Calculated properties

Calculations on the BiCu3Se4(102) surface (space group I-42m) with r2SCAN yield a work function of 5.1 eV.
With r2SCAN, we obtain for the (10-11) surface of Sc2MgO (space group R-3m) (ending in half a plane of Mg over Sc) a work function of 3.4 eV.
With r2SCAN, we obtain for the (311) surface of Ca6Zn2N (space group Fm-3m) a work function of 2.8 eV.
With r2SCAN, we obtain for the La3Ni4Si4(010) surface (space group Immm) (terminated by La3Ni4Si4 over La3Ni4Si4) a work function of 3.7 eV.